Simulation summary

* MnCr4Al (space group F-43m, no. 216): PBEsol+DMFT coefficient of the T-linear term in the electronic heat capacity 52.608 mJ/(mol K²)
* Sr3Pd2Ag2Ge4 (space group Immm, no. 71): DFT (r2SCAN) energy above the hull (EAH) 28 meV atom⁻¹, cohesive energy of the solid 3.77 eV atom⁻¹, D(EF) 0.48 per eV per atom, bare electronic specific heat coefficient γ 12.4 mJ/(mol K²), mass density 6.44 g/cm3
* La2CoP (space group Amm2, no. 38): DFT (r2SCAN) energy above the hull (EAH) 154 meV atom⁻¹, cohesive energy of the solid 4.79 eV atom⁻¹, D(EF) 0.47 per eV per atom, bare electronic specific heat coefficient γ 4.44 mJ/(mol K²), mass density 6.31 g/cm3
* BaIn2Sn3 (space group C2/m): DFT (r2SCAN) energy above the hull (EAH) 89 meV atom⁻¹, cohesive energy of the solid 3.07 eV atom⁻¹, D(EF) 0.41 per eV per atom, bare electronic specific heat coefficient γ 5.82 mJ/(mol K²), mass density 6.59 g/cm3, ΔHf (incl. SOC) -0.299 eV atom⁻¹
* Sc6SnAs2Te3 (space group C2/m, no. 12): DFT (r2SCAN) energy above the hull (EAH) 45 meV atom⁻¹, cohesive energy of the solid 4.67 eV atom⁻¹, D(EF) 0.44 per eV per atom, bare electronic specific heat coefficient γ 12.4 mJ/(mol K²), mass density 5.34 g/cm3, ΔHf (incl. SOC) -1.332 eV atom⁻¹
* BaCuAs (space group P-6m2, no. 187): DFT-PBEsol third-law entropy at 298.15 K 122.73 J/(mol K)
* La4SbNSe2 (space group Cmcm, no. 63): r2SCAN+rVV10 energy above the hull (EAH) 80 meV atom⁻¹, cohesive energy of the solid 5.60 eV atom⁻¹, D(EF) 0.56 per eV per atom, bare electronic specific heat coefficient γ 10.64 mJ/(mol K²), mass density 6.15 g/cm3, ΔHf (incl. SOC) -1.863 eV atom⁻¹
* CoCu (space group Pm-3m, no. 221): PBEsol+DMFT coefficient of the T-linear term in the electronic heat capacity 45.78 mJ/(mol K²)
* Ti2TaNbC4 (space group P2/m): DFT (r2SCAN) energy above the hull (EAH) 9 meV atom⁻¹, cohesive energy of the solid 7.64 eV atom⁻¹, D(EF) 0.30 per eV per atom, bare electronic specific heat coefficient γ 5.60 mJ/(mol K²), mass density 8.12 g/cm3, ΔHf (incl. SOC) -0.866 eV atom⁻¹
* cobalt blue (CoAl2O4): r2SCAN+U entropy of lattice vibrations at 50 K 2.1 J/(mol K), entropy of lattice vibrations at 100 K 12.6 J/(mol K), entropy of lattice vibrations at 200 K 49.7 J/(mol K), entropy of lattice vibrations at 298 K 89.6 J/(mol K), entropy of lattice vibrations at 600 K 187.6 J/(mol K), entropy of lattice vibrations at 1000 K 270.9 J/(mol K); vs expt.: standard entropy = 99.6 J/(mol K) (cubic, 298 K)
* Sr2GaTeSe5 (space group Cmc21, no. 36): r2SCAN+rVV10 energy above the hull (EAH) 92 meV atom⁻¹, cohesive energy of the solid 3.75 eV atom⁻¹, D(EF) 0.07 per eV per atom, bare electronic specific heat coefficient γ 1.62 mJ/(mol K²), mass density 5.20 g/cm3, ΔHf (incl. SOC) -1.197 eV atom⁻¹
* ScZrRu2 (space group Fm-3m, no. 225): DFT (r2SCAN) energy above the hull (EAH) 0.0 meV atom⁻¹, cohesive energy of the solid 6.28 eV atom⁻¹, D(EF) 0.39 per eV per atom, bare electronic specific heat coefficient γ 3.72 mJ/(mol K²), mass density 8.39 g/cm3
* Ca2Ru2Ga2C (space group C2/m): DFT (r2SCAN) energy above the hull (EAH) 0.0 meV atom⁻¹, cohesive energy of the solid 4.72 eV atom⁻¹, D(EF) 0.58 per eV per atom, bare electronic specific heat coefficient γ 9.52 mJ/(mol K²), mass density 5.59 g/cm3
* Na5HgS3 (space group C2/c, no. 15): DFT (r2SCAN) energy above the hull (EAH) 70 meV atom⁻¹, cohesive energy of the solid 2.67 eV atom⁻¹, D(EF) 0.05 per eV per atom, bare electronic specific heat coefficient γ 1.08 mJ/(mol K²), mass density 3.22 g/cm3, ΔHf (incl. SOC) -1.036 eV atom⁻¹
* Co3NiSi8 (space group Pm-3m, no. 221): r2SCAN, harmonic vibrational contribution to the entropy at 298 K using the r²SCAN functional 235 J/(mol K), r2SCAN maximum zone-center phonon frequency without the nonanalytic correction 412 cm⁻¹, most negative vibrational frequency with the r2SCAN meta-GGA (0 if all frequencies are real) 0 cm⁻¹, r2SCAN-calculated lowest optical vibrational frequency at Γ (minus sign for imaginary modes) 197 cm⁻¹, average phonon frequency ⟨ω⟩ calculated with r2SCAN 298 cm⁻¹, DFT-r2SCAN zero point energy 55.4 meV atom⁻¹
* 312 MAX phase Ti3C2Ge: PBEsol+DMFT coefficient of the T-linear term in the electronic heat capacity 5.916 mJ/(mol K²); vs expt.: Sommerfeld coefficient = 6.42 mJ/(mol K²) (MAX phase, low-temperature heat capacity)
* MnAl6Ge2 (space group P-62m, no. 189): PBEsol+DMFT coefficient of the T-linear term in the electronic heat capacity 15.606 mJ/(mol K²)
* glassy Pb0.19Al0.15La0.15Te0.51O1.66: r2SCAN+rVV10 (remark: a learned potential made the glass) vibrational entropy S_vib at 300 K 3.04 k_B per atom, ZPE 60.4 meV atom⁻¹
* Co2AuCu2In (space group P3m1): PBEsol+DMFT coefficient of the T-linear term in the electronic heat capacity 49.992 mJ/(mol K²)
* Y2(CN2)3 (space group C2/m, no. 12): DFT (r2SCAN) entropy of lattice vibrations at 50 K 9 J/(mol K), entropy of lattice vibrations at 100 K 41 J/(mol K), entropy of lattice vibrations at 200 K 117 J/(mol K), entropy of lattice vibrations at 298 K 180 J/(mol K), entropy of lattice vibrations at 600 K 322 J/(mol K), entropy of lattice vibrations at 1000 K 444 J/(mol K)
* Zr2OsCo (space group R-3m, no. 166): PBEsol+DMFT (remark: not the ground state) coefficient of the T-linear term in the electronic heat capacity 19.164 mJ/(mol K²)
* La3CuSn3 (space group C2/m): DFT (r2SCAN) energy above the hull (EAH) 33 meV atom⁻¹, cohesive energy of the solid 4.42 eV atom⁻¹, D(EF) 0.46 per eV per atom, bare electronic specific heat coefficient γ 7.49 mJ/(mol K²), mass density 6.89 g/cm3, ΔHf (incl. SOC) -0.782 eV atom⁻¹
* hexagonal Ni2P: DFT (r2SCAN) energy above the hull (EAH) 33 meV atom⁻¹, cohesive energy of the solid 4.72 eV atom⁻¹, D(EF) 0.64 per eV per atom, bare electronic specific heat coefficient γ 4.53 mJ/(mol K²), mass density 7.54 g/cm3; vs expt.: density = 7.33 g/cm³ (300 K)
* LaAuOSe (space group Cmme, no. 67): DFT (r2SCAN) Cv(50 K) 37.6 J/(mol K), Cv(100 K) 63.6 J/(mol K), Cv(200 K) 84.8 J/(mol K), Cv(298 K) 92.0 J/(mol K), Cv(600 K) 97.6 J/(mol K), Cv(1000 K) 98.8 J/(mol K)